orthorhombic TaVCr (space group Imma)
functional: r²SCAN
ρ: 11.00 g/cm^3
energy above the convex hull of competing phases: -9 meV/atom
cohesive energy E$_c$: 5.47 eV per atom
density of states at the Fermi level: 0.44 per eV per atom

hexagonal ZrCoGe (space group P$\bar{6}$2m)
functional: r²SCAN
heat of formation: -0.67 eV per atom

LuBiO3 (space group C2/c), interstitial O, in the growth that favours it most
functional: r2SCAN with HSE06 band edges
defect formation energy at mid-gap: 0.92 eV

Au3AlBi2 (space group Pm, no. 6)
functional: r²SCAN
width of the hyperbolic region: 0.00 eV
avg. Im ε$_{inter}$ for λ from 800 to 2500 nm: 54

orthorhombic Cr$_5$MnIr$_6$ (space group Immm)
functional: r²SCAN
net magnetization: 0.00 μ_B/atom

hexagonal LaNi$_2$B (space group P6$_2$22)
functional: r²SCAN
number of electrons in occupied 2p states per B atom: 2.5
B 2p-band center vs. E$_F$ (occupied states): -3.16 eV

Ti3Sb (space group I4/mcm)
functional: r²SCAN
G: 61.2 GPa
Young's modulus E: 156 GPa
Poisson's ratio (μ): 0.27
ρ: 6.05 g/cm^3
bulk modulus (K): 113 GPa
A$_U$: 0.53

rhombohedral Hf$_4$ReMnIr$_2$ (space group R$\bar{3}$m)
functional: r²SCAN
B$_0$: 213 GPa

orthorhombic Cr$_2$RhIr (space group Cmmm)
functional: r²SCAN
stiffness matrix element C$_{11}$: 392 GPa
stiffness matrix element C$_{12}$: 164 GPa
stiffness matrix element C$_{13}$: 60.6 GPa
stiffness matrix element C$_{22}$: 293 GPa
stiffness matrix element C$_{23}$: 168 GPa
stiffness matrix element C$_{33}$: 395 GPa

V2Se3 (space group C2/c)
functional: r²SCAN
D(E$_F$): 0.23 per eV per atom

cubic MgRhAgIn (space group F$\bar{4}$3m)
functional: r²SCAN
number of electrons in occupied 4d states per Rh atom: 8.7
Rh 4d-band center vs. E$_F$ (occupied states): -2.06 eV
number of electrons in occupied 4d states per Ag atom: 9.8
Ag 4d-band center vs. E$_F$ (occupied states): -5.65 eV
number of electrons in occupied 5s states per In atom: 1.3
In 5s-band center vs. E$_F$ (occupied states): -6.56 eV

monoclinic La$_4$Ru$_2$Au (space group Cc)
functional: r²SCAN
La 5d partial density of states at the Fermi level per eV per La atom: 0.66
La 4f partial density of states at the Fermi level per eV per La atom: 0.060
Ru 4d partial density of states at the Fermi level per eV per Ru atom: 0.26
Au 5d partial density of states at the Fermi level per eV per Au atom: 0.044

rhombohedral Na$_3$Ag$_3$ZnCl$_8$ (space group R$\bar{3}$m)
functional: r²SCAN
electron band mass: 0.40 m_e

tetragonal MgGa$_3$ (space group I4/mmm)
functional: r²SCAN
imaginary part of the interband dielectric function at 0.5 eV: 59
imaginary part of the interband dielectric function at 0.75 eV: 97
imaginary part of the interband dielectric function at 1 eV: 70
imaginary part of the interband dielectric function at 1.25 eV: 70
imaginary part of the interband dielectric function at 1.5 eV: 68
imaginary part of the interband dielectric function at 2 eV: 27

cubic NbTiMn$_4$ (space group F$\bar{4}$3m)
functional: PET-OMat-S (machine-learned potential)
B$_0$: 172 GPa

triclinic Ag$_3$Au$_4$Ga$_4$ (space group P$\bar{1}$)
functional: r²SCAN
mean atomic volume: 17.3 Å3/atom

rhombohedral Sr$_6$CaHf(BO$_3$)$_6$ (space group R$\bar{3}$), point defect Ho$_{\mathrm{Ca}}$, under the most favorable growth conditions for the defect
functional: r2SCAN with HSE06 band edges
defect formation energy at the valence band maximum (q = +1): -3.84 eV
defect formation energy at the valence band maximum (q = 0): 1.30 eV
defect formation energy at the valence band maximum (q = -1): 7.65 eV

Ni3Ga2Al (space group P-3m1)
functional: r²SCAN
wavelength of the reflectance dip: 610 nm
dip reflectance: 32 %

orthorhombic MgCd$_2$TeSe$_2$(010) surface (space group Cmc2$_1$)
functional: r2SCAN+rVV10
valence band maximum below the vacuum level: 6.06 eV

monoclinic CoTi$_2$O$_2$(PO$_4$)$_2$(10$\bar{1}$) surface (space group P2$_1$/c), O-terminated, with O, O, a half-occupied layer of P, O, O and Ti beneath
functional: r2SCAN+U
site-projected magnetic moment of the outermost Co atoms: 2.46 μB

rhombohedral BiGa$_3$(BO$_3$)$_4$ (space group R32)
functional: r2SCAN with spin–orbit coupling
VB spin splitting: 0.00 meV
SOC-induced conduction-band spin splitting: 270 meV

Sc4AsTe4 (space group I4/m)
functional: r²SCAN
DOS within ~0.2 eV of E$_F$: 0.400 states/eV per atom

tetragonal KSrSb (space group P4/nmm)
functional: r2SCAN with spin–orbit coupling
VB spin splitting: 0.00 meV
linear spin-splitting coefficient for holes: 0.00 eV Å
SOC-induced conduction-band spin splitting: 0.00 meV
spin-splitting parameter α of the conduction band: 0.00 eV Å

AgMg2InS4 (space group Cm)
functional: r²SCAN
stiffness matrix element C$_{11}$: 78.7 GPa
stiffness matrix element C$_{12}$: 41.7 GPa
stiffness matrix element C$_{13}$: 41.6 GPa
stiffness matrix element C$_{22}$: 84.7 GPa
stiffness matrix element C$_{23}$: 45.8 GPa
stiffness matrix element C$_{33}$: 77.6 GPa